{"compound": "CdSe (cadmium selenide)", "space_group": "I4/m", "experiment": "CdSe (P63mc): band gap 1.75 eV (298 K); CdSe (α, P63mc): band gap 1.74 eV (298 K)", "method": "HSE06", "theoretical E_g^dir [eV]": 1.69, "theoretical energy gap including spin-orbit interaction [eV]": 1.64}
{"compound": "NiP2TeO8", "space_group": "P-1", "method": "HSE06", "theoretical E_g^dir [eV]": 4.92, "theoretical energy gap including spin-orbit interaction [eV]": 4.81}